[a photodiode's simulation (drift-diffusion, with HSE06's gap and AMSET on r2SCAN's bands)] triclinic CeHf7O16 (P1): quantum efficiency at 248 nm = 100 %